Q: What does DFT-r2SCAN give for Al₃Ru₄Ta (space group P4/mmm)?
A: The magnetic moment is 0.00 μB per formula unit.

Q: What does DFT-PBEsol give for Co₂Ni₂Ca₃NaN₄ (space group Cmm2)?
A: The magnetic moment is 0.00 μB per formula unit.

Task: estimate the DFT-r2SCAN result for Lu₂BaS₄ (space group Cmcm).
Answer: magnetic moment 0.00 μB per formula unit

Task: estimate the DFT-r2SCAN result for IrCeSi₃ (space group I4mm).
Answer: magnetic moment 0.00 μB per formula unit

Q: What does r2SCAN+rVV10 give for Be₄Te₃S (space group P4̄m2)?
A: The magnetic moment is 0.00 μB per formula unit.

Q: What does MGGAC give for FeMn₂B₂ (space group Cmmm)?
A: The magnetic moment is 7.18 μB per formula unit.

Task: estimate the DFT-PBE result for 1144-type Fe₄CaKAs₄.
Answer: magnetic moment 0.00 μB per formula unit

Task: estimate the r2SCAN+U result for Sr2MnCrO6 (space group P4/mmm).
Answer: magnetic moment 0.00 μB per formula unit

Task: estimate the BEEF-vdW result for NiTi (space group I4/mmm).
Answer: magnetic moment 0.21 μB per formula unit

Task: estimate the DFT-r2SCAN result for ReWC₂ (space group R3̄m).
Answer: magnetic moment 0.00 μB per formula unit

Q: What does PBE+U give for Co₂Ba₃Si₄O₁₄ (space group C2) (remark: another spin order may be lower)?
A: The magnetic moment is 6.00 μB per formula unit.

Q: What does DFT-PBE give for HfNbV4 (space group F-43m)?
A: The magnetic moment is 0.00 μB per formula unit.

Q: What does DFT-r2SCAN give for GdFeNi2 (space group P63/mmc)?
A: The magnetic moment is 3.97 μB per formula unit.

Q: What does r2SCAN+U+rVV10 give for Ni6CrO8 (space group Cmmm)?
A: The magnetic moment is 4.00 μB per formula unit.

Q: What does DFT-PBEsol give for OsGeSi (space group P4mm)?
A: The magnetic moment is 0.00 μB per formula unit.

Q: What does r2SCAN+U give for PuLu₂O₆ (space group Immm)?
A: The magnetic moment is 0.00 μB per formula unit.